DFT results

| Compound | Symmetry | Functional | Result | expt. |
|---|---|---|---|---|
| ThSn2 | Cmcm | r2SCAN | volumetric mass density 9.09 g/cc; formation energy with respect to competing phases -52 meV/atom; crystal binding energy relative to isolated atoms 4.74 eV/atom; total DOS at the Fermi energy 0.35 per eV per atom | - |
| Ag2MoS4 | I-42m | PBE | volumetric mass density 3.66 g/cc; formation energy with respect to competing phases 98 meV/atom; crystal binding energy relative to isolated atoms 3.69 eV/atom | - |
| Cs6PtS2 | Pnma | r²SCAN+rVV10 | volumetric mass density 5.05 g/cc; formation energy with respect to competing phases 0 meV/atom; crystal binding energy relative to isolated atoms 2.77 eV/atom | - |
| Nd2Ti2O5S2 | I4/mmm | HSE06 | volumetric mass density 5.14 g/cc | - |
| K2UO4 | I4/mmm | r2SCAN | volumetric mass density 5.08 g/cc; formation energy with respect to competing phases -64 meV/atom; crystal binding energy relative to isolated atoms 5.50 eV/atom | - |
| Cs2Tl4Se3 | C2/m | r²SCAN+rVV10 | volumetric mass density 6.69 g/cc; formation energy with respect to competing phases 33 meV/atom; crystal binding energy relative to isolated atoms 2.86 eV/atom | - |
| Rh4AgZn5 | P4/m | r2SCAN | volumetric mass density 10.29 g/cc; formation energy with respect to competing phases -4 meV/atom; crystal binding energy relative to isolated atoms 3.61 eV/atom; total DOS at the Fermi energy 0.37 per eV per atom | - |
| ZrPtAl | P-6m2 | r2SCAN | volumetric mass density 9.69 g/cc; crystal binding energy relative to isolated atoms 5.97 eV/atom; total DOS at the Fermi energy 0.664 per eV per atom | - |
| KCuGaF6 | P4/nmm | r2SCAN | volumetric mass density 3.87 g/cc; formation energy with respect to competing phases 36 meV/atom; crystal binding energy relative to isolated atoms 4.02 eV/atom | - |
| RbCoF4 | P21/c | r²SCAN+U | volumetric mass density 4.08 g/cc; formation energy with respect to competing phases 11 meV/atom | - |
| CaZn | Cmcm | r²SCAN+rVV10 | volumetric mass density 3.40 g/cc; formation energy with respect to competing phases 0 meV/atom; crystal binding energy relative to isolated atoms 2.18 eV/atom; total DOS at the Fermi energy 0.75 per eV per atom | density 3.23 g/cm³ (CrB type, X-ray density, X-ray diffraction) |
| LiCaTl | P-6m2 | r2SCAN | volumetric mass density 5.37 g/cc; formation energy with respect to competing phases 38 meV/atom; crystal binding energy relative to isolated atoms 2.26 eV/atom; total DOS at the Fermi energy 0.70 per eV per atom | - |
| CsAu2P | P4/nmm | r²SCAN+rVV10 | volumetric mass density 8.15 g/cc; crystal binding energy relative to isolated atoms 3.42 eV/atom | - |
| CaSiF6 | Fm-3m | r2SCAN | volumetric mass density 2.48 g/cc; formation energy with respect to competing phases -60 meV/atom; crystal binding energy relative to isolated atoms 5.27 eV/atom | CaSiF6 (phase not stated): density 2.66 g/cm³ (291 K) |
| TiOF2 | P4/mmm | r2SCAN | volumetric mass density 3.03 g/cc; formation energy with respect to competing phases 109 meV/atom; crystal binding energy relative to isolated atoms 5.78 eV/atom | TiOF2 (cubic, Pm-3m): density 3.09 g/cm³ (X-ray diffraction) |
| NiMnAl2O6 | R3 | r²SCAN+U | volumetric mass density 4.87 g/cc; formation energy with respect to competing phases 18 meV/atom | - |